First-principles data

| formula | symmetry | case | theory | remark | result |
|---|---|---|---|---|---|
| Li₄SBr₂ | P4₁22, tetragonal | - | r²SCAN | - | E(VB) − E(VB−1) 0.09 eV |
| RbCoZrS₃ | P2₁/m, monoclinic | - | r2SCAN shifted to the HSE06 gap | - | calculated E_onset − E_g 0.12 eV; lowest photon energy with direct absorption coefficient α_dir ≥ 10 μm⁻¹ 1.84 eV; direct-transition absorption coefficient α(589 nm) 5.8 per μm; η_max of an ideal 0.5 μm thick solar cell (direct transitions only) 28.3 % |
| anti-bixbyite Mg₃As₂ | - | - | r²SCAN | - | Mg–As nearest-neighbor distance 2.61 angstrom |
| Na₂LaAg(BO₃)₂ | P2₁/c, monoclinic | temperature: 300 | Boltzmann equation in the hybrid HSE06 | - | HSE06-BTE ⟨κ_l⟩ at room temperature 0.86 W/mK; LTC in the most thermally resistive direction at room temperature from the phonon Boltzmann equation at the HSE06 level 0.74 W/mK; HSE06 Boltzmann-transport lattice thermal conductivity anisotropy (highest/lowest direction) at room temperature 1.27; average phonon linewidth-to-frequency ratio at room temperature from the Boltzmann transport equation with HSE06 6.38 %; off-diagonal share of the lattice thermal conductivity at room temperature in an HSE06 BTE calculation 51.23 % |
| In₄N₂PAs | I4̄, tetragonal | -1.5% biaxial strain in the (001) plane | PET-OMAD-S (machine-learned potential) | - | frequency of the lowest Γ-point optical mode (negative values denote imaginary frequencies) 70.29 cm⁻¹ |
| Bi₁₂GeO₂₀(110) (I23) with a W(110) (Pm3̄n) overlayer | - | - | r2SCAN+rVV10 | this method failed a lab check: work of separation | ideal work of separation (W_sep) 3.15 J m⁻² |
| pyrite-type AuSb₂ | - | - | r²SCAN | - | absorption cross section per unit volume of a small sphere in water from 400 to 700 nm 9.7 μm²/μm³; absorption cross section per unit volume of a small sphere in water from 700 to 1350 nm 3.9 μm²/μm³ |
| melilite-type Y₂Be₂SiO₇ | - | - | r²SCAN | - | in-plane (ab) hole effective mass 7.4 m₀; hole effective mass along [001] 6.1 m₀ |